Calculated properties

With r2SCAN, we obtain for LaNiZnGa2 (Imm2, no. 44) an electrons per atom (filled shells, La 5d) of 2.3, a band centre from the Fermi level (filled shells, La 5d) of -2.33 eV, an electrons per atom (filled shells, La 4f) of 0.2, a band centre from the Fermi level (filled shells, La 4f) of -1.54 eV, an electrons per atom (filled shells, Ni 3d) of 8.9 and a band centre from the Fermi level (filled shells, Ni 3d) of -1.64 eV.
With r2SCAN, we obtain for a single chromium impurity atom in C49-TiSi2 (remark: it replaces Ti; with a chemical potential of -1.64 eV for the replaced atom) a heat of solution from its element of 0.47 eV.
With LDA, we obtain for Mg4AgCu (I422) a volume of 17.9 Å³ per atom.
With r2SCAN + SOC, we obtain for KBe2CrF8 (R-3, no. 148) an orbital moments (spins along c, Cr) of -0.026 μB and an orbital moments (spins along a, Cr) of -0.027 μB.